Calculated properties

the rubidium potassium cadmium oxide RbKCdO₂ (I4mm, No. 107) was studied in MACE-MPA-0 (machine-learned potential), where its ΔEf equals -1.2 eV/atom.

Within BEEF-vdW, W₂IrRu intermetallic (P4/mmm, No. 123) is found to have a ΔEf of -0.1 eV/atom.

Within HSE06, In2GaBSb2P2 (Pmm2) is found to have a ΔEf of 0.0 eV/atom.

C₂H₁₀N₂Nd₂O₁₆S₄ (P1̄, No. 2) was studied in r2SCAN+rVV10, where its ΔEf equals -1.5 eV/atom.

rock-salt vanadium carbide (spin polarisation off) was studied in r2SCAN, where its ΔEf equals -0.5 eV/atom. Measurements on VC (Fm-3m) find a formation enthalpy of -101 kJ/mol, or -0.523 eV/atom (298 K).

Within r2SCAN, Au₂SiSe₃ (P2₁/c, No. 14) is found to have a ΔEf of -0.2 eV/atom.

Within r2SCAN+rVV10, the copper tantalum fluoride CuTaF₆ (C2/m, No. 12) is found to have a ΔEf of -2.9 eV/atom.

Sc₂HfLi intermetallic (P4/mmm, No. 123) was studied in MACE-MPA-0 (machine-learned potential), where its ΔEf equals 0.1 eV/atom.